First-principles data

r2SCAN run on FeDyGe2 [P2_1/m] finished: worst-axis resistivity scaling figure of merit ρ_0 × λ = 48.6 ×10⁻¹⁶ Ω m²
r2SCAN run on SnLa4Ge [P2_1/m], 119Sn Mössbauer spectrum finished: tin isomer shift referenced to SnO2 or CaSnO3 = 1.84 mm/s, quadrupole splitting (QS) at the Sn site = -0.51 mm/s, principal component of the electric field gradient at the tin site = 6.10 ×10²¹ V/m²
r2SCAN run on Zn2PdMg4 [R-3m] finished: imaginary part of the interband dielectric function at 3 eV = 8.0, imaginary part of the interband dielectric function at 5 eV = 3.1
Boltzmann equation in r2SCAN run on MgTiB2O6 [R-3] finished: r2SCAN BTE coherent share of κ_lat at room temperature = 2.46 %, highest-to-lowest directional ratio of lattice thermal conductivity κ_l at room temperature obtained by solving the BTE with r2SCAN force constants = 1.48, minimum principal component of κ_ph(300 K) from the BTE at the r²SCAN level = 10.00 W/(m K), r2SCAN BTE mode-averaged phonon linewidth normalized by frequency at room temperature = 0.97 %, directionally averaged lattice contribution to the thermal conductivity at room temperature (DFT, r2SCAN) = 13.23 W/(m K)